DFT results

Crystal & Symmetry & Method & Result \\
\hline
Tc6Ru2H & Fm-3m & r2SCAN & crystal density 11.42 g/cc; ΔE vs. competing phases 103 meV/atom; E_coh 5.79 eV atom⁻¹; DOS at E_F 0.78 per eV per atom \\
YCu6Zn6 & #71 & r2SCAN & unscreened plasma frequency 4.62 eV; root mean square (RMS) electron velocity on the Fermi surface 5.39 ×10⁵ m/s; resistivity–mean free path product (ρλ) 13.8 ×10⁻¹⁶ Ω m²; lowest free-carrier plasma energy 4.46 eV; largest intraband plasma frequency 4.76 eV; electrical resistivity times electron mean free path (ρ·λ) for transport along the best axis 13.1 ×10⁻¹⁶ Ω m² \\
Y6Fe4AgAu & #139 & PBEsol & net magnetic moment μ 0.38 Bohr magnetons per atom \\
Ca2Ti2SO5 & #42 & G0W0+BSE & E_b (lowest direct exciton) 0.774 eV; E_opt (first bright exciton) 4.161 eV; refractive index n at 589 nm with electron-hole interaction 2.107 \\